{"formula": "Ta4FeP", "sg": "P4/mcc", "xc": "r2SCAN with spin–orbit coupling", "magnetic anisotropy energy [meV per magnetic atom]": -1.1}